Simulation summary

formula & space group & functional & average Bader volume of Sr [Å^3] & average Bader volume of Mg [Å^3] & average Bader volume of Pt [Å^3] & average Bader volume of Ga [Å^3] \\
\hline
SrMgPt2Ga & I-4m2 & r²SCAN & 18.2 & 6.0 & 30.7 & 17.1 \\